## orthorhombic Ni3Sn2, (001) surface, Sn-terminated, with 3 Ni beneath
r²SCAN results
outer atoms move out from slab middle (Sn): 0.12 Å

## CePdSb2 (P4/nmm), (100) surface, ending in CePdSb2 over CePdSb2
r²SCAN results
outer atoms move out from slab middle (Pd): -0.29 Å
outer atoms move out from slab middle (Ce): -0.13 Å

## orthorhombic CaPtSn (Pnma), (101) surface, Ca-terminated, with Pt, Ca and Sn beneath
r²SCAN results
outer atoms move out from slab middle (Ca): -0.05 Å

## tetragonal Ca5MgZn2 (I4/mcm), (110) surface, terminated by half a plane of Ca2Mg2, with 2 Ca beneath
r²SCAN results
outer atoms move out from slab middle (Ca): -0.09 Å
outer atoms move out from slab middle (Mg): -0.07 Å

## monoclinic KSbS2 (C2/c), (110) surface, K-terminated, with S beneath
r2SCAN+rVV10 results
outer atoms move out from slab middle (K): -0.09 Å

## triclinic Ag2S2O7 (silver pyrosulfate) (P-1), (010) surface, O-terminated, with O beneath
r²SCAN results
outer atoms move out from slab middle (O): -0.31 Å

## tetragonal SrIr4B4 (P4_2/n), (100) surface, terminated by half a plane of Sr, with Ir beneath
r²SCAN results
outer atoms move out from slab middle (Sr): -0.08 Å

## orthorhombic InAsS3 (Pnma), (103) surface, S-terminated, with As, S, 2 S, InS2 and As beneath
r2SCAN+rVV10 results
outer atoms move out from slab middle (S): 0.32 Å